Computed values

crystal, space group, method, remark, result
antiperovskite AlTi3C, -, MACE-MPA-0 (machine-learned potential), -, volume of the unit cell 71.63 Å³; number of formula units Z 1; volume per atom 14.33 Å³
Au2Rb2SeTe, "Amm2, No. 38", HSE06, -, volume of the unit cell 450.4 Å³; number of formula units Z 2
Al2Co, "Cmmm, No. 65", SevenNet-0 (machine-learned potential), doubtful: it relaxed to a cell whose proportions differ from the given one's by over 8%, volume of the unit cell (Z = 4) 153.6 Å³
InCuSb2Se5, "Cmc2_1, No. 36", r2SCAN+rVV10, -, volume of the unit cell (Z = 4) 895.0 Å³; volume per atom 24.86 Å³